formula	space group	method	remark	formation energy [eV per atom]
Pb6SSe3Te2	Pmm2	HSE06 hybrid DFT	doubtful: it includes the strain energy of another functional's geometry	-0.53
K2NiWO2(PO4)2	P41212	r²SCAN+U	-	-2.35
LiSrNb2O6F	I-4m2	r2SCAN meta-GGA	-	-3.10
Ca2InO3Cl	P4/nmm	r2SCAN meta-GGA	-	-2.50